With r2SCAN, we obtain for orthorhombic CoNbPtRu(111) surface (Pmmm, #47) (CoNbPtRu-terminated, with CoNbPtRu beneath) a local magnetic moment of the topmost Co atoms of 1.83 Bohr magnetons.
Calculations on the (110) surface of InSn2Te4 (I-42d) (11.1 Å film) with HSE06 (remark: doubtful: it includes the strain energy of another functional's geometry) yield an E<sub>surf</sub> of 0.1 J/m^2.
With r2SCAN, we obtain for Rh3Ge2 (Cmcm) a 450 nm reflectance of 49 %, a 550 nm reflectance of 52 %, a 633 nm reflectance of 52 % and a 650 nm reflectance of 52 %.
Calculations on A15 SbV<sub>3</sub> with LDA (VWN) yield a density of states within about 0.2 eV of the Fermi energy of 0.698 states/eV per atom.
Calculations on the (001) surface of HfTi2Pt4Sb4 (I-42m) (ending in half a plane of Pt over Sb) with r2SCAN yield a workfunction of 4.3 eV.
With r2SCAN, we obtain for cubic Fe<sub>4</sub>RhV (F-43m, #216) a Re(ε) at 633 nm of -1.2 and an optical dielectric constant (imaginary part, 633 nm) of 27.
Calculations on hexagonal MgRuY (P-62m, #189) with r2SCAN yield a Re(ε) at 633 nm of -4.4 and an optical dielectric constant (imaginary part, 633 nm) of 29.
With r2SCAN+rVV10, we obtain for Tl2Se (P63/mmc) an E<sub>exf</sub> of 20.5 meV Å⁻² and an exfoliation energy excluding the vdW contribution of 8.1 meV Å⁻².
Calculations on monoclinic In<sub>2</sub>SeTe<sub>2</sub> (Cc, #9) with r2SCAN+rVV10 yield a constant-volume specific heat (Cv, 298 K) of 0.214 kJ/(kg K).
With r2SCAN, we obtain for orthorhombic MoScSi (Pnma, #62) a density of 5.54 g/cc, a formation energy ΔE<sub>cp</sub> relative to the most competing phases of -34 meV per atom, an E<sub>coh</sub> per atom of 5.44 eV per atom and a N(E<sub>F</sub>) of 0.50 per eV per atom.
Calculations on GaAl2(PO4)3 (C2) with r2SCAN yield a spontaneous polarisation of 0.4 μC cm⁻², a ferroelectric switching barrier (upper bound) of 24.1 meV per atom, an upper bound to the double-well depth of the polar distortion of 24.1 meV per atom and an excess energy of the non-polar reference phase over the polar crystal of 24.1 meV per atom.
Calculations on monoclinic BrCl<sub>2</sub>Cu<sub>2</sub>Rb (P2<sub>1</sub>/m, #11) with r2SCAN + SOC yield a band gap E<sub>g</sub> including spin-orbit coupling (r2SCAN) of 2.02 eV.
With r2SCAN, we obtain for tetragonal FeNb<sub>14</sub>Ta (P4/mmm, #123) a d<sub>NN</sub>(Nb–Fe) of 2.81 Å, a NN Nb–Nb separation of 2.83 Å and a d<sub>NN</sub>(Ta–Nb) of 2.85 Å.
With r2SCAN+rVV10, we obtain for monoclinic Cl<sub>4</sub>CuNa (P2<sub>1</sub>/c, #14) a d<sub>NN</sub>(Cu–Cl) of 2.17 Å and a d<sub>NN</sub>(Na–Cl) of 2.73 Å.
With HSE06, we obtain for Cs₂TiBr₅I(100) surface (I4mm, tetragonal) (11.5 Å thick film) a calculated band gap E<sub>g</sub> of 2.4 eV.
Calculations on an isolated sheet of monoclinic S<sub>2</sub>Sb (C2/m, #12) (1 layer) with r2SCAN+D3(BJ) yield a cleavage energy of 0.4 J/m^2.
With r2SCAN+rVV10 shifted to the HSE06 gap, we obtain for monoclinic C<sub>4</sub>H<sub>12</sub>AlLi (P2<sub>1</sub>/c, #14) a threshold energy for direct absorption of 1 per micrometer of 5.90 eV, a calculated E<sub>onset</sub> − E<sub>g</sub> of 0.04 eV, a threshold energy for direct absorption of 10 per micrometer of 7.06 eV, an absorption coefficient at 589 nm from direct transitions of 0.00 per μm and an ideal solar cell efficiency for a 0.5 μm thick absorber with direct absorption only of 0.0 %.
Calculations on monoclinic CdCu<sub>2</sub>GeSTe<sub>3</sub> (Cm, #8) (at 300 K) with r2SCAN+rVV10 yield a third-order anharmonic force in classically sampled thermal configurations as a percent of the harmonic force of 22, a four-phonon share of heat-carrying phonon scattering in per cent of 15 and a 100 × κ<sub>C</sub>/(κ<sub>P</sub> + κ<sub>C</sub>) of 2.
With r2SCAN, we obtain for La6RhO12 (R-3) (at 600 K) a median free path ℓ of the phonons that carry heat of 25 nm, a v<sub>median</sub> of heat-carrying phonons of 2.7 km/s and a median heat-carrier lifetime of 7.3 ps.
Calculations on Ca2W3O8 (Cm) with r2SCAN+U yield a m*<sub>h</sub>,b of 1.3 mₑ, a m<sub>h</sub> at 7° to [001] of 5.7 mₑ and a hole mass 7° off the bc-plane normal of 49 mₑ.
With HSE06, we obtain for monoclinic As<sub>2</sub>Ba<sub>4</sub>BrCl (P2/m, #10) a calculated smallest direct band-gap energy E<sub>g</sub>,dir of 1.71 eV and a calculated energy gap including spin-orbit interaction of 1.68 eV.
With r2SCAN, we obtain for orthorhombic Co<sub>2</sub>Ga<sub>3</sub>La (Cmcm, #63) a Fermi-level DOS projected onto La 5d orbitals (per eV per La atom) of 0.41, a Fermi-level DOS projected onto La 4f orbitals (per eV per La atom) of 0.042, a Fermi-level DOS projected onto Co 3d orbitals (per eV per Co atom) of 0.47, a Fermi-level DOS projected onto Ga 4s orbitals (per eV per Ga atom) of 0.010 and a Fermi-level DOS projected onto Ga 4p orbitals (per eV per Ga atom) of 0.12.
Calculations on orthorhombic Ca<sub>3</sub>Pt (Cmcm, #63) with r2SCAN+rVV10 yield a shear modulus μ of 16.3 GPa, a modulus of elasticity in tension of 41.6 GPa, a Poisson's ratio ν of 0.27, a density of 4.33 g/cc, a bulk modulus (K) of 28.9 GPa and an elastic anisotropy index Aᵁ of 0.62.
Calculations on tetragonal BaBiHHg (P4/nmm, #129) with mBEEF yield a formation enthalpy of -0.5 eV per atom.
Calculations on the (110) surface of Er4MgMn (F-43m) with r2SCAN yield an E<sub>surf</sub> of 1.1 J/m^2.
With r2SCAN, we obtain for trigonal Cd<sub>2</sub>O<sub>7</sub>Rb<sub>2</sub>Si<sub>2</sub> (P-31m, #162) a hole eff. mass (ab plane) of 1.6 mₑ and a m<sub>h</sub>* (∥ c) of 8.6 mₑ.
With r2SCAN, we obtain for monoclinic N<sub>6</sub>Sc<sub>5</sub>Y(111) surface (C2/m, #12) (Sc<sub>2</sub>N<sub>2</sub>-terminated, with YScN<sub>2</sub> beneath, from the bulk band edges) a valence band maximum below the vacuum level of 3.6 eV.
Calculations on BiCu(CO3)2 (P21) with PET-MAD, harmonic, on a structure that the potential relaxed and DFT didn't yield a lowest Γ-point optical phonon frequency from a machine-learned potential (negative if imaginary) of 50 cm^-1, a highest Γ-point phonon frequency without LO-TO splitting (machine-learning potential) of 1539 cm^-1, a MLIP-predicted frequency of the softest cell-doubling mode (negative for an unstable mode) of 23 cm^-1, a most negative phonon frequency (MLIP, 0 if no imaginary modes) of 0 cm^-1, a maximum phonon frequency (machine-learning potential) of 1553 cm^-1 and an average phonon frequency from a machine-learning interatomic potential of 528 cm^-1.
Calculations on P<sub>Al</sub> in monoclinic Al<sub>2</sub>GaP<sub>3</sub> (Cc, #9) (site 4a at 0.5 0.08 0.5) with r2SCAN with HSE06 band edges yield a trap level E<sub>t</sub> − E<sub>v</sub> (2+/+) of 1.26 eV, a trap depth E<sub>c</sub> − E<sub>t</sub> (2+/+) of 1.03 eV, a trap level E<sub>t</sub> − E<sub>v</sub> (+/0) of 1.51 eV, a trap depth E<sub>c</sub> − E<sub>t</sub> (+/0) of 0.78 eV, a trap level E<sub>t</sub> − E<sub>v</sub> (0/-) of 2.19 eV and a trap depth E<sub>c</sub> − E<sub>t</sub> (0/-) of 0.10 eV.
Calculations on hexagonal CaIn<sub>3</sub>Y<sub>5</sub> (P6<sub>3</sub>/mcm, #193) with r2SCAN yield a density of 5.34 g/cc, a formation energy ΔE<sub>cp</sub> relative to the most competing phases of -1 meV per atom, an E<sub>coh</sub> per atom of 3.82 eV per atom and a N(E<sub>F</sub>) of 0.39 per eV per atom.
Calculations on tetragonal AgTi<sub>2</sub> (I4/mmm, #139) (at 300 K) with r2SCAN yield a wavenumber below which vibrational modes carry 50% of the heat current of 79 cm^-1 and a wavenumber below which vibrational modes carry 90% of the heat current of 211 cm^-1.
Calculations on rhombohedral MgO<sub>6</sub>PtSr<sub>3</sub>(01-12) surface (R-3c, #167) (terminated by half a plane of SrMg, with O beneath, from the bulk band edges) with r2SCAN yield a valence band maximum below the vacuum level of 2.6 eV.